First-principles data

## AgMn3Cl8 (C2/m)
r2SCAN+U+rVV10 results
E above hull: 17 meV per atom
density of states at the Fermi level: 0.25 per eV per atom
bare linear specific-heat coefficient γb: 7.0 mJ/(mol K²)
volumetric mass density: 3.37 g/cm³

## Bi2Co2O7 (Fd-3m)
r2SCAN+U results
E above hull: 154 meV per atom
density of states at the Fermi level: 0.14 per eV per atom
bare linear specific-heat coefficient γb: 3.6 mJ/(mol K²)
volumetric mass density: 8.73 g/cm³
formation energy per atom including spin-orbit coupling: -0.967 eV atom⁻¹

## Zr5Te4 (I4/m)
r²SCAN results
E above hull: 0.0 meV per atom
E_coh per atom: 5.13 eV atom⁻¹
density of states at the Fermi level: 0.62 per eV per atom
bare linear specific-heat coefficient γb: 13.23 mJ/(mol K²)
volumetric mass density: 7.01 g/cm³
formation energy per atom including spin-orbit coupling: -0.953 eV atom⁻¹

## orthorhombic Au2SrSb (Cmcm)
r²SCAN results
E above hull: 112 meV per atom
E_coh per atom: 3.45 eV atom⁻¹
density of states at the Fermi level: 0.45 per eV per atom
bare linear specific-heat coefficient γb: 4.20 mJ/(mol K²)
volumetric mass density: 10.34 g/cm³
formation energy per atom including spin-orbit coupling: -0.651 eV atom⁻¹

## hexagonal MoScB4 (P6/mmm)
r²SCAN results
E above hull: 74 meV per atom
E_coh per atom: 6.44 eV atom⁻¹
density of states at the Fermi level: 0.31 per eV per atom
bare linear specific-heat coefficient γb: 4.32 mJ/(mol K²)
volumetric mass density: 5.54 g/cm³

## tetragonal Al4GaTi5 (P4/mmm)
r²SCAN results
E above hull: 6 meV per atom
E_coh per atom: 4.52 eV atom⁻¹
density of states at the Fermi level: 0.75 per eV per atom
bare linear specific-heat coefficient γb: 17.7 mJ/(mol K²)
volumetric mass density: 4.34 g/cm³

## monoclinic PuBr5Cl (Cm)
r2SCAN+rVV10 results
E above hull: 130 meV per atom
E_coh per atom: 2.88 eV atom⁻¹
density of states at the Fermi level: 0.22 per eV per atom
bare linear specific-heat coefficient γb: 3.57 mJ/(mol K²)
volumetric mass density: 4.76 g/cm³
formation energy per atom including spin-orbit coupling: -1.128 eV atom⁻¹

## B2 RuPu
r²SCAN results
E above hull: 25 meV per atom
E_coh per atom: 5.00 eV atom⁻¹
density of states at the Fermi level: 1.53 per eV per atom
bare linear specific-heat coefficient γb: 7.24 mJ/(mol K²)
volumetric mass density: 14.62 g/cm³
formation energy per atom including spin-orbit coupling: -0.305 eV atom⁻¹
measured: density = 14.87 g/cm³ (CsCl type, X-ray density)

## Zr4ZnSi (P4/mcc)
r²SCAN results
E above hull: 23 meV per atom
E_coh per atom: 5.31 eV atom⁻¹
density of states at the Fermi level: 0.97 per eV per atom
bare linear specific-heat coefficient γb: 13.68 mJ/(mol K²)
volumetric mass density: 6.42 g/cm³

## CaLaRu2Sn2 (P4mm)
r²SCAN results
E above hull: 47 meV per atom
E_coh per atom: 4.72 eV atom⁻¹
density of states at the Fermi level: 0.59 per eV per atom
bare linear specific-heat coefficient γb: 8.34 mJ/(mol K²)
volumetric mass density: 6.98 g/cm³
formation energy per atom including spin-orbit coupling: -0.531 eV atom⁻¹

## tetragonal In4Ti2Zr (I4/mmm)
r²SCAN results
E above hull: 70 meV per atom
E_coh per atom: 3.77 eV atom⁻¹
density of states at the Fermi level: 0.68 per eV per atom
bare linear specific-heat coefficient γb: 11.20 mJ/(mol K²)
volumetric mass density: 7.36 g/cm³

## tetragonal SnAl2Sc (I4/mmm)
r²SCAN results
E above hull: 96 meV per atom
E_coh per atom: 3.96 eV atom⁻¹
density of states at the Fermi level: 0.31 per eV per atom
bare linear specific-heat coefficient γb: 2.92 mJ/(mol K²)
volumetric mass density: 4.68 g/cm³
formation energy per atom including spin-orbit coupling: -0.342 eV atom⁻¹

## orthorhombic Ga4Zr3 (Cmcm)
r²SCAN results
E above hull: 45 meV per atom
E_coh per atom: 4.71 eV atom⁻¹
density of states at the Fermi level: 0.49 per eV per atom
bare linear specific-heat coefficient γb: 8.05 mJ/(mol K²)
volumetric mass density: 7.10 g/cm³

## trigonal Bi2Ag2YbCa (P3m1)
r2SCAN+rVV10 results
E above hull: 11 meV per atom
E_coh per atom: 3.28 eV atom⁻¹
density of states at the Fermi level: 0.09 per eV per atom
bare linear specific-heat coefficient γb: 1.32 mJ/(mol K²)
volumetric mass density: 9.09 g/cm³
formation energy per atom including spin-orbit coupling: -0.593 eV atom⁻¹

## A15 CoV3
r²SCAN results
E above hull: 0.0 meV per atom
E_coh per atom: 4.85 eV atom⁻¹
density of states at the Fermi level: 0.50 per eV per atom
bare linear specific-heat coefficient γb: 4.72 mJ/(mol K²)
volumetric mass density: 7.15 g/cm³

## monoclinic IrNiHf2 (P21/m)
r²SCAN results
E above hull: 0.0 meV per atom
E_coh per atom: 6.90 eV atom⁻¹
density of states at the Fermi level: 0.62 per eV per atom
bare linear specific-heat coefficient γb: 5.84 mJ/(mol K²)
volumetric mass density: 14.8 g/cm³
formation energy per atom including spin-orbit coupling: -0.783 eV atom⁻¹